Calculated properties

With DFT-PBEsol, we obtain for LuCoC (P42/mmc) a shear modulus of 71 GPa and a Young's modulus of 187 GPa.
Calculations on Zr2VAlN (P4/mmm) with DFT-r2SCAN yield a nearest neighbours (V–N) of 1.91 Å, a nearest neighbours (Zr–N) of 2.28 Å and a nearest neighbours (Zr–Al) of 2.97 Å.
Calculations on Ba6RhI3Br2 (C2/m) with r2SCAN+rVV10 yield an electrons per atom (filled shells, Br 4p) of 5.8 and a band centre from the Fermi level (filled shells, Br 4p) of -6.15 eV.
Calculations on Na3TlCl4 (Pmmm) with r2SCAN+rVV10 yield a mean electron mass of 0.63 electron masses.
Calculations on melt-quenched amorphous Al-Hf-O-N (cation ratio Al:Hf = 54:46, N/(N+O) = 0.44) with r2SCAN+rVV10 (remark: a learned potential made the glass) yield an electronic dielectric constant of 4.68 and a static dielectric constant of 17.6.
With DFT-PBEsol, we obtain for BaCaPtGa (R3m) a bulk modulus of 23 GPa.
Calculations on Ca3PbCl8 (R-3m) with DFT-HSE06 yield a calculated band gap of 5.17 eV.
With DFT-r2SCAN, we obtain for Li5PuO6 (C2/m) a nearest neighbours (Pu–O) of 1.96 Å and a nearest neighbours (Li–O) of 2.09 Å.